Computed values

## Ta3Sb (Pm-3n)
r2SCAN + spin-orbit coupling results
remark: The undoped crystal's own electrons and holes change the coefficient by 10 μV/K or more up to 10²¹ per cm³ at 300 K, up to 10²¹ at 600 K and up to 10²¹ at 900 K, and the second set's often at heavier doping and lower temperature too. Those values hang on the overlap, and on giving electrons and holes the same relaxation time. HSE06 gives these bands no gap
relaxation-time-normalized electrical conductivity of the undoped crystal at 300 K: 65 ×10¹⁸ per Ω m s
relaxation-time-normalized electrical conductivity of the undoped crystal at 600 K: 73 ×10¹⁸ per Ω m s
relaxation-time-normalized electrical conductivity of the undoped crystal at 900 K: 84 ×10¹⁸ per Ω m s